When the (010) surface of lanthanum ruthenium boride La3Ru8B6 (Fmmm, No. 69) is calculated with r2SCAN (remark: on the La3Ru2 side of (010), with the saddle 0.92 eV below the gas), the r2SCAN E_act for surface dissociation of H2O (gas-phase initial state) is 0.00 eV.